Compound & Space group & Case & Theory & Remark & Defect pairing energy (negative when pairing is favourable) [eV] \\
\hline
tetragonal Mg₇BiTe₈ & P-4m2, no. 115 & distant pair & PBEsol & doubtful: the cell, or its vacuum, may be too small for this result & -0.294 \\